Simulation summary

triclinic RbSb$_{2}$(PO$_{4}$)(SO$_{4}$)$_{2}$ (P$\bar{1}$, triclinic) / DFT-r2SCAN / field gradient Vzz (Rb): 1.40 ×10²¹ V/m² / field gradient's asymmetry (Rb): 0.68 / quadrupole coupling size (Rb): 4.53 MHz / highest NQR line (Rb): 2.44 MHz / field gradient Vzz (P): -0.23 ×10²¹ V/m² / field gradient's asymmetry (P): 0.68
CaCo2GeN (Cmcm) / DFT-r2SCAN / field gradient Vzz (N): 2.34 ×10²¹ V/m² / field gradient's asymmetry (N): 0.84 / quadrupole coupling size (N): 1.15 MHz / highest NQR line (N): 1.11 MHz
rhombohedral Na$_{2}$TlIn$_{6}$ (R$\bar{3}$m, rhombohedral) / DFT-r2SCAN / field gradient Vzz (Na): 0.19 ×10²¹ V/m² / field gradient's asymmetry (Na): 0.00 / quadrupole coupling size (Na): 0.482 MHz / highest NQR line (Na): 0.241 MHz / field gradient Vzz (Tl): -4.01 ×10²¹ V/m² / field gradient's asymmetry (Tl): 0.00
orthorhombic BeB$_{2}$C$_{2}$ (Pmmn, orthorhombic) / DFT-r2SCAN / field gradient Vzz (Be): -0.125 ×10²¹ V/m² / field gradient's asymmetry (Be): 0.07 / quadrupole coupling size (Be): 0.160 MHz / highest NQR line (Be): 0.080 MHz
Ag2AsO4 (Fddd) / DFT-r2SCAN / field gradient Vzz (Ag): -3.26 ×10²¹ V/m² / field gradient's asymmetry (Ag): 0.52 / field gradient Vzz (As): -1.14 ×10²¹ V/m² / field gradient's asymmetry (As): 0.01 / quadrupole coupling size (As): 8.58 MHz / highest NQR line (As): 4.29 MHz
Ca2Pt6GeP (Pmmn) / DFT-r2SCAN / field gradient Vzz (Ca): 0.70 ×10²¹ V/m² / field gradient's asymmetry (Ca): 0.45 / quadrupole coupling size (Ca): 0.690 MHz / highest NQR line (Ca): 0.145 MHz / field gradient Vzz (Ge): -6.72 ×10²¹ V/m² / field gradient's asymmetry (Ge): 0.35
orthorhombic K$_{4}$HCl$_{3}$ (Cmmm, orthorhombic) / r2SCAN+rVV10 / field gradient Vzz (H): -0.007 ×10²¹ V/m² / field gradient's asymmetry (H): 0.24 / quadrupole coupling size (H): 0.0005 MHz / highest NQR line (H): 0.0004 MHz
orthorhombic ScHfGaGe$_{3}$ (Amm2, orthorhombic) / DFT-r2SCAN / field gradient Vzz (Sc): 0.67 ×10²¹ V/m² / field gradient's asymmetry (Sc): 0.30 / quadrupole coupling size (Sc): 3.55 MHz / highest NQR line (Sc): 0.754 MHz / field gradient Vzz (Hf): -2.83 ×10²¹ V/m² / field gradient's asymmetry (Hf): 0.01
orthorhombic SrCdCo$_{2}$F$_{8}$ (Cmmm, orthorhombic) / r2SCAN+U / field gradient Vzz (Sr): 2.71 ×10²¹ V/m² / field gradient's asymmetry (Sr): 0.42 / quadrupole coupling size (Sr): 20.0 MHz / highest NQR line (Sr): 3.28 MHz / field gradient Vzz (Cd): -1.84 ×10²¹ V/m² / field gradient's asymmetry (Cd): 0.13
C7H5KOS (C2/c) / r2SCAN+rVV10 / field gradient Vzz (K): 1.95 ×10²¹ V/m² / field gradient's asymmetry (K): 0.94 / quadrupole coupling size (K): 2.84 MHz / highest NQR line (K): 1.62 MHz / field gradient Vzz (O): -14.9 ×10²¹ V/m² / field gradient's asymmetry (O): 0.21
orthorhombic La$_{2}$Ni$_{2}$Ge$_{3}$ (Cmcm, orthorhombic) / DFT-r2SCAN / field gradient Vzz (Ni): -2.08 ×10²¹ V/m² / field gradient's asymmetry (Ni): 0.18 / quadrupole coupling size (Ni): 8.16 MHz / highest NQR line (Ni): 4.10 MHz
tetragonal YbAgS$_{2}$ (I4$_{1}$/amd, tetragonal) / DFT-r2SCAN / field gradient Vzz (Ag): 1.59 ×10²¹ V/m² / field gradient's asymmetry (Ag): 0.04 / field gradient Vzz (S): 9.27 ×10²¹ V/m² / field gradient's asymmetry (S): 0.17 / quadrupole coupling size (S): 15.6 MHz / highest NQR line (S): 7.82 MHz
monoclinic Hg$_{2}$OCl (C2/c, monoclinic) / r2SCAN+rVV10 / field gradient Vzz (O): -12.0 ×10²¹ V/m² / field gradient's asymmetry (O): 0.39 / quadrupole coupling size (O): 7.45 MHz / highest NQR line (O): 2.17 MHz / field gradient Vzz (Cl): 12.4 ×10²¹ V/m² / field gradient's asymmetry (Cl): 0.39
rhombohedral CsBe$_{2}$MoF$_{8}$ (R$\bar{3}$, rhombohedral) / r2SCAN+U / field gradient Vzz (Cs): 9.70 ×10²¹ V/m² / field gradient's asymmetry (Cs): 0.00 / quadrupole coupling size (Cs): 0.804 MHz / highest NQR line (Cs): 0.172 MHz / field gradient Vzz (Be): -0.40 ×10²¹ V/m² / field gradient's asymmetry (Be): 0.00
orthorhombic KFe$_{2}$Se$_{3}$ (Cmcm, orthorhombic) / DFT-r2SCAN / field gradient Vzz (K): 0.32 ×10²¹ V/m² / field gradient's asymmetry (K): 0.09 / quadrupole coupling size (K): 0.466 MHz / highest NQR line (K): 0.233 MHz / field gradient Vzz (Fe): 3.37 ×10²¹ V/m² / field gradient's asymmetry (Fe): 0.50
LiHI3 (P-1) / r2SCAN+rVV10 / field gradient Vzz (Li): 0.048 ×10²¹ V/m² / field gradient's asymmetry (Li): 0.16 / quadrupole coupling size (Li): 0.046 MHz / highest NQR line (Li): 0.023 MHz / field gradient Vzz (H): 1.11 ×10²¹ V/m² / field gradient's asymmetry (H): 0.05
rhombohedral Fe$_{2}$Bi$_{3}$ (R$\bar{3}$c, rhombohedral) / DFT-r2SCAN / field gradient Vzz (Fe): -4.54 ×10²¹ V/m² / field gradient's asymmetry (Fe): 0.00 / field gradient Vzz (Bi): 50.1 ×10²¹ V/m² / field gradient's asymmetry (Bi): 0.35 / quadrupole coupling size (Bi): 512 MHz / highest NQR line (Bi): 84.4 MHz
Cu(IO3)2 (P21) / DFT-r2SCAN / field gradient Vzz (Cu): -16.5 ×10²¹ V/m² / field gradient's asymmetry (Cu): 0.09 / quadrupole coupling size (Cu): 87.7 MHz / highest NQR line (Cu): 43.9 MHz
V2RuIr5 (Pbam) / DFT-r2SCAN / field gradient Vzz (V): 0.08 ×10²¹ V/m² / field gradient's asymmetry (V): 0.63 / quadrupole coupling size (V): 0.104 MHz / highest NQR line (V): 0.021 MHz / field gradient Vzz (Ru): -2.15 ×10²¹ V/m² / field gradient's asymmetry (Ru): 0.24
trigonal KCoRhF$_{6}$ (P312, trigonal) / r2SCAN+U / field gradient Vzz (K): -2.31 ×10²¹ V/m² / field gradient's asymmetry (K): 0.00 / quadrupole coupling size (K): 3.36 MHz / highest NQR line (K): 1.68 MHz / field gradient Vzz (Co): 9.68 ×10²¹ V/m² / field gradient's asymmetry (Co): 0.00
rhombohedral Sr$_{3}$Nb$_{2}$O$_{8}$ (R$\bar{3}$m, rhombohedral) / DFT-r2SCAN / field gradient Vzz (Nb): 0.42 ×10²¹ V/m² / field gradient's asymmetry (Nb): 0.00 / quadrupole coupling size (Nb): 3.26 MHz / highest NQR line (Nb): 0.543 MHz
FrHCl6 (C2/m) / r2SCAN+rVV10 / field gradient Vzz (Fr): 4.98 ×10²¹ V/m² / field gradient's asymmetry (Fr): 0.36 / field gradient Vzz (H): 0.50 ×10²¹ V/m² / field gradient's asymmetry (H): 0.11 / quadrupole coupling size (H): 0.035 MHz / highest NQR line (H): 0.027 MHz
BaSnO3 (Pnma) / DFT-r2SCAN / field gradient Vzz (Ba): -7.10 ×10²¹ V/m² / field gradient's asymmetry (Ba): 0.92 / quadrupole coupling size (Ba): 40.5 MHz / highest NQR line (Ba): 23.0 MHz / field gradient Vzz (Sn): -21.9 ×10²¹ V/m² / field gradient's asymmetry (Sn): 0.56
cubic SrSn$_{3}$Cl$_{8}$ (Pm$\bar{3}$m, cubic) / r2SCAN+rVV10 / field gradient Vzz (Sr): 0.00 ×10²¹ V/m² / field gradient Vzz (Sn): -0.173 ×10²¹ V/m² / field gradient's asymmetry (Sn): 0.00 / field gradient Vzz (Cl): -2.64 ×10²¹ V/m² / field gradient's asymmetry (Cl): 0.00 / quadrupole coupling size (Cl): 5.22 MHz